First-principles data

According to r2SCAN+U, Na₂WTcO₆ (P2₁/c) has a net magnetization of 0.0 μB/atom.